Calculated properties

At the the bands' velocities (r2SCAN, with PBEsol's spin-orbit correction) level, ReOs3Si4 (R3) shows a plasma energy in r2SCAN of 2.26 eV.

According to r2SCAN+rVV10, Cs5P2I (I4/mcm) has a formation energy of -0.78 eV/atom.

According to r²SCAN, V4MgSe8 (C2/m) has a cohesive energy of 4.12 eV/atom and a density of 5.18 g/cm³.

At the r²SCAN level, Tl3Tm2ScS6 (C2/m) shows a field gradient Vzz (Sc) of 0.38 ×10²¹ V/m², a field gradient's asymmetry (Sc) of 0.57, a quadrupole coupling size (Sc) of 2.03 MHz and a highest NQR line (Sc) of 0.420 MHz.

At the r²SCAN level, the (211) Al13Mg16 surface (I-43m) shows a surface energy of 0.83 J/m2.

According to r²SCAN, As4S (Pmma) has a formation energy of -0.03 eV/atom.

According to r²SCAN, Ga4Pt3La (P4/mmm) has a volume of 18.9 Å³/atom.

According to r²SCAN, CdCrO4 (Cmcm) (at 300 K) has a lattice thermal conductivity of 3.8 W/(m K), an isotopically pure lattice thermal conductivity of 3.8 W/(m K), a lattice thermal conductivity in 100 nm grains of 2.6 W/(m K), a lattice thermal diffusivity of 1.8 mm²/s, an isochoric heat capacity of 2.14 MJ/(m³ K) and a heat capacity weighted anharmonic linewidth percent of frequency of 3.3.

At the r²SCAN level, ZrHf4N6 (Cmcm) shows a unscreened plasma energy of free electrons of 3.54 eV, a least unscreened plasma energy over polarisations of 2.60 eV, a lowest plasmon of 15.16 eV, a sunlight absorbed by an opaque piece of 58 %, a daylight through a 10 nm film of 73 % and a width of hyperbolic range of 0.28 eV.

At the r²SCAN level, SnHf4AsN2 (P-6m2) shows a states at the Fermi level per eV per atom of its element (Hf 5d) of 0.40, a states at the Fermi level per eV per atom of its element (Sn 5s) of 0.025, a states at the Fermi level per eV per atom of its element (Sn 5p) of 0.23, a states at the Fermi level per eV per atom of its element (As 4s) of 0.010, a states at the Fermi level per eV per atom of its element (As 4p) of 0.063 and a states at the Fermi level per eV per atom of its element (N 2p) of 0.065.

According to r²SCAN, ordered Zr0.5Ti0.5Ga (P4/mmm) has a plasma frequency of 4.10 eV, a rms Fermi velocity of 4.73 ×10⁵ m/s, a resistivity times mean free path of 15.4 ×10⁻¹⁶ Ω m², a lowest plasma frequency of 3.90 eV, a highest plasma frequency of 4.19 eV and a resistivity times mean free path along best axis of 14.8 ×10⁻¹⁶ Ω m².

According to r²SCAN, Ga2Au2Y (I4/mmm) has a wavelength (dip in reflectance) of 620 nm and a reflectance (dip in reflectance) of 50 %.

As measured, InGaZnO4 (R-3m) has a band gap of 3.5 eV (single crystal). At the LC-ωPBE level, InGaZnO4 (IGZO) (R3m) shows a calculated smallest direct gap of 8.471 eV.

At the r²SCAN level, NbCo2Si2 (I4/mmm) (+0.8% biaxial strain parallel to (100)) shows a lattice constant c of 9.781 Å, a density of 6.986 g/cm³, a mean distance to the nearest neighbour of 2.324 Å, a shortest distance from Si to its first shell of neighbours of 2.204 Å, a longest distance from Si to its first shell of neighbours of 2.333 Å and a strain normal to the (100) plane of -0.637 %.

At the r2SCAN+rVV10 level, Rb4TeI7 (C2/m) shows a formation energy of -1.11 eV/atom.

At the r2SCAN+U+rVV10 shifted to the HSE06 gap level, Fe(BF4)2 (ferrous tetrafluoroborate) (C2/m) shows a refractive index at long wavelengths of 1.40, an electronic permittivity of 1.97, a refractive index at 589 nm of 1.41, a birefringence at long wavelengths of 0.025, a birefringence at 589 nm of 0.026 and a Abbe number of 110.

According to r²SCAN, YRu2Ge2B (P4/mmm) has a plasma frequency of 4.33 eV, a rms Fermi velocity of 5.23 ×10⁵ m/s, a resistivity times mean free path of 14.7 ×10⁻¹⁶ Ω m², a lowest plasma frequency of 3.70 eV, a highest plasma frequency of 5.37 eV and a resistivity times mean free path along best axis of 10.3 ×10⁻¹⁶ Ω m².

At the r²SCAN level, CrCu3 (Pm-3m) shows a magnetic moment of 0.00 μB/atom.

According to PBEsol+DMFT, Ti3Se4 (C2/m) has a largest lasting moment of a d shell in the paramagnet of 0.489 μB, a largest instantaneous moment of a d shell of 1.599 μB and a mass enhancement of the quasiparticles of 1.387.

At the r²SCAN level, the (11-20) NiTb7I12 surface (R-3) (remark: 4f levels left out) shows a surface ionization energy of 4.03 eV.

According to r²SCAN, Sc4AsPSe2 (P2/m) has a plasma frequency of 4.23 eV, a rms Fermi velocity of 5.74 ×10⁵ m/s, a resistivity times mean free path of 16.4 ×10⁻¹⁶ Ω m², a lowest plasma frequency of 3.55 eV, a highest plasma frequency of 4.58 eV and a resistivity times mean free path along best axis of 14.2 ×10⁻¹⁶ Ω m².

At the r²SCAN level, Mo3KSe3 (P63/m) shows a formation energy of -0.84 eV/atom.

According to r²SCAN, LaNb7O19 (P321) has a powder d of 0.74 pm/V, a largest d with pump and harmonic polarised alike of 1.08 pm/V and a Miller ratio of 0.007 pm/V.

According to r²SCAN, Mo5Ge3C (P63/mcm) has a bulk modulus of 226 GPa.